Computed values

Q: What does DFT-r2SCAN give for TiRuAl2 (F-43m)?
A: The ε∞ is 26.6, the vibrational part of the static dielectric constant is 28.3, the refractive index n is 5.16, the optical birefringence is 0.000, the sub-gap reflectivity R is 0.456 and the αel is 12.2 Å³ per formula unit.